Calculated properties

Compound & Symmetry & Theory & Electrons per atom (filled shells, Ru 4d) & Band centre from the valence band top (filled shells, Ru 4d) [eV] & Electrons per atom (filled shells, F 2p) & Band centre from the valence band top (filled shells, F 2p) [eV] \\
\hline
Tl2BaRuF8 & P2/m & r²SCAN & 5.6 & -3.80 & 5.6 & -4.27 \\